{"compound": "ScHf4N4", "space_group": "I4/m", "method": "r2SCAN", "enthalpy of formation [eV atom⁻¹]": -1.75}
{"compound": "Li7USe6", "space_group": "R3", "method": "r2SCAN", "magnetic moment [Bohr magnetons per atom]": 0.00}
{"compound": "Ba3In2WO9", "space_group": "P-3m1", "system": "electrons", "method": "HSE06 with spin–orbit coupling", "maximum power factor divided by relaxation time at room temperature [×10¹⁰ W/(m K² s)]": 24, "maximum power factor divided by relaxation time at 600 K [×10¹⁰ W/(m K² s)]": 23, "maximum power factor divided by relaxation time at 900 K [×10¹⁰ W/(m K² s)]": 20}
{"compound": "Sc2PtCu2", "space_group": "Immm", "method": "r2SCAN", "Cu–Cu nearest-neighbor distance [Å]": 2.33, "shortest Pt–Cu distance [Å]": 2.61, "shortest Sc–Cu distance [Å]": 2.66}